DFT results

crystal, symmetry, case, method, result
β-In2S3, -, 300 K, DFT (r2SCAN), κL along a 2.2 W/m-K; lattice contribution to the b-axis thermal conductivity 2.2 W/m-K; c-axis phonon thermal conductivity kph 2.5 W/m-K
VB2O4, C2/c, at 600 K, r2SCAN+U, lattice thermal conductivity 19 W/m-K; monoisotopic lattice thermal conductivity 19 W/m-K; lattice thermal conductivity of a polycrystal with 100 nm grains 13 W/m-K; lattice thermal diffusivity 4.4 mm²/s; CV 4.22 MJ/(m³ K); heat-capacity-weighted anharmonic phonon linewidth as a percentage of frequency 1.3
Ba3SeS2, Immm, 600 K, r2SCAN+rVV10, κL along a 2.5 W/m-K; lattice contribution to the b-axis thermal conductivity 2.6 W/m-K; c-axis phonon thermal conductivity kph 2.5 W/m-K
CuCo4AlSe8, F-43m, 300 K, DFT (r2SCAN), lattice thermal conductivity 11 W/m-K; monoisotopic lattice thermal conductivity 11 W/m-K; lattice thermal conductivity of a polycrystal with 100 nm grains 5.1 W/m-K; lattice thermal diffusivity 5.4 mm²/s; CV 2.08 MJ/(m³ K); heat-capacity-weighted anharmonic phonon linewidth as a percentage of frequency 0.66